## V₅CoIr₄ (No. 123)
r2SCAN results
magnitude of the spin contribution to the cobalt magnetic moment in the presence of SOC: 1.53 μB
net spin moment μ_S from a spin-orbit calculation: 1.77 μB per formula unit

## YTiN (No. 59)
r2SCAN results
net magnetic moment μ: 0.0 μ_B/atom

## CuIn₃As₂Se₂ (No. 115), neutral As-on-Cu antisite, 32 atoms/cell
r2SCAN results
mean outward NN displacement Δr around the defect: 0.229 angstrom
largest displacement of a host atom: 0.242 angstrom

## La₆ZnGa₅ (No. 71)
r2SCAN results
ratio of absorption cross-section to particle volume for a small sphere suspended in water at wavelengths of 400 to 700 nm: 16 μm²/μm³
ratio of absorption cross-section to particle volume for a small sphere suspended in water at wavelengths of 700 to 1350 nm: 3.6 μm²/μm³

## NiCo₃Se₄ (No. 215)
r2SCAN results
mean Bader atomic volume of nickel: 12.3 Å³
mean Bader atomic volume of cobalt: 12.9 Å³
mean Bader atomic volume of selenium: 26.9 Å³

## K2Pa2O5F2 (I4/mmm)
r2SCAN results
mean Bader atomic volume of potassium: 19.7 Å³
mean Bader atomic volume of protactinium: 16.5 Å³
mean Bader atomic volume of oxygen: 17.6 Å³
mean Bader atomic volume of fluorine: 17.8 Å³

## Cu₂SiTe₃ (No. 9), H interstitial, Δμ at the growth limit of lowest defect ΔH_f
r2SCAN+rVV10 with HSE06 band edges results
defect formation energy of the +1 charge state for E_F at the valence band edge: 1.65 eV
defect formation energy of the 0 charge state for E_F at the valence band edge: 1.39 eV
defect formation energy of the -1 charge state for E_F at the valence band edge: 1.41 eV

## Tl₂H₂S (No. 12)
r2SCAN+rVV10 results
m_h at 5° to [001]: 0.98 m0
hole mass 5° off the bc-plane normal: 3.7 m0
b-axis hole mass m_h,b: 3.9 m0

## Y₃MgCu₂AgIn₂ (No. 38)
r2SCAN results
orbital-resolved DOS at E_F for Y 4d (eV⁻¹ per Y atom): 1.08
orbital-resolved DOS at E_F for Cu 3d (eV⁻¹ per Cu atom): 0.094
orbital-resolved DOS at E_F for Ag 4d (eV⁻¹ per Ag atom): 0.046
orbital-resolved DOS at E_F for In 5s (eV⁻¹ per In atom): 0.034
orbital-resolved DOS at E_F for In 5p (eV⁻¹ per In atom): 0.56

## Dy₂Sn₂O₇ (dysprosium stannate) (No. 227)
r2SCAN results
average surface energy γ_avg of the Wulff particle: 1.45 J m-2
flatness of the equilibrium crystal habit: 1
elongation of the equilibrium crystal habit: 1
ECS sphericity: 0.90
formation energy ΔE_f for a 5 nm crystallite: -2.716 eV per atom

## C₂₄H₁₈N₆ (No. 2)
r2SCAN+rVV10 results
E_f: 0.1 eV per atom

## Zn₂Cd₃SSe₄ (No. 44)
r2SCAN results
m_h* (harmonic average over directions): 0.298 m0

## CsKH₂I₄ (No. 97)
r2SCAN results
remark: without LO-TO splitting
maximum zone-center phonon frequency (no LO-TO splitting): 756 cm^-1

## RuPSe (No. 14), p-type carriers
HSE06 + SOC results
peak relaxation-time-normalized power factor at 300 K: 4.8 ×10¹⁰ W/(m K² s)
peak relaxation-time-normalized power factor at 600 K: 15 ×10¹⁰ W/(m K² s)
peak relaxation-time-normalized power factor at 900 K: 32 ×10¹⁰ W/(m K² s)

## YPt₂Zn₂ (No. 139)
r2SCAN results
worst-axis resistivity scaling figure of merit ρ_0 × λ: 12.6 ×10⁻¹⁶ Ω m²

## CrNb₂Te₆ (No. 12)
r2SCAN+rVV10 results
magnitude of the spin contribution to the chromium magnetic moment in the presence of SOC: 3.09 μB
magnitude of the spin contribution to the niobium magnetic moment in the presence of SOC: 0.56 μB